Simulation summary

Task: estimate the HSE06 result for In2V2O7 (C2/m).
Answer: total magnetic moment per formula unit 2.00 μB

Task: estimate the r2SCAN result for Ti2VGa (P-6m2, no. 187).
Answer: total magnetic moment per formula unit 0.00 μB

Task: estimate the LDA result for Ti8Co3Ag (P4/mmm, no. 123).
Answer: total magnetic moment per formula unit 0.00 μB

Q: What does PBE give for CeFeO3 (Pnma, no. 62)?
A: The total magnetic moment per formula unit is 0.00 μB.

Q: What does MS0 give for ScTi4Al5 (P4/mmm, no. 123)?
A: The total magnetic moment per formula unit is 0.38 μB.

Task: estimate the r2SCAN result for VFeCo2 (P4/mmm, no. 123).
Answer: total magnetic moment per formula unit 6.83 μB

Q: What does r2SCAN give for Au2Si3Bi (P-1, no. 2)?
A: The total magnetic moment per formula unit is 0.00 μB.

Task: estimate the PBEsol result for Mn6Pt2PdNi (P4mm, no. 99) (remark: doubtful; another spin order may be lower).
Answer: total magnetic moment per formula unit 17.57 μB

Q: What does HSE06 give for Mg2ZnNiO4 (Pm, no. 6) (remark: another spin order may be lower)?
A: The total magnetic moment per formula unit is 2.0 μB.

Q: What does r2SCAN give for LiMgBN2 (I-4m2, no. 119)?
A: The total magnetic moment per formula unit is 0.00 μB.

Task: estimate the WC result for CrMn2Se3 (C2/m, no. 12) (remark: another spin order may be lower).
Answer: total magnetic moment per formula unit 0.93 μB

Q: What does HSE06 give for CuMg2GaS4 (I-42m, no. 121)?
A: The total magnetic moment per formula unit is 0.00 μB.

Q: What does r2SCAN+rVV10 give for K2ReCl6 (P4/mmm, no. 123)?
A: The total magnetic moment per formula unit is 3.00 μB.

Q: What does r2SCAN give for Cd3Cr4O6F6 (I-43m, no. 217) (remark: another spin order may be lower)?
A: The total magnetic moment per formula unit is 11.99 μB.

Q: What does MS-PBEl give for IrNi2Pd3 (Amm2, no. 38) (remark: another spin order may be lower)?
A: The total magnetic moment per formula unit is 3.30 μB.

Task: estimate the r2SCAN result for PbUO4 (Pbcm, no. 57).
Answer: total magnetic moment per formula unit 0.00 μB

Task: estimate the r2SCAN result for Mn4GaGe (P2/m, no. 10).
Answer: total magnetic moment per formula unit 0.00 μB

Q: What does r2SCAN give for VW2ReO12 (P-1, no. 2)?
A: The total magnetic moment per formula unit is 0.00 μB.

Task: estimate the r2SCAN result for Zr2TeS (P-6m2, no. 187).
Answer: total magnetic moment per formula unit 0.00 μB

Task: estimate the r2SCAN result for AgCrF5 (P21/c, no. 14) (remark: another spin order may be lower).
Answer: total magnetic moment per formula unit 2.00 μB

Q: What does r2SCAN give for Zn3WO6 (Pna21, no. 33)?
A: The total magnetic moment per formula unit is 0.00 μB.

Q: What does PBEsol+SOC give for HfTa2TiO8 (P2/m) (remark: another spin order may be lower)?
A: The total magnetic moment per formula unit is 1.41 μB.

Q: What does r2SCAN give for BaZrO3 (I4/mcm, no. 140)?
A: The total magnetic moment per formula unit is 0.00 μB.

Q: What does r2SCAN+rVV10 give for Ni3CoTe8 (C2/m, no. 12)?
A: The total magnetic moment per formula unit is 0.00 μB.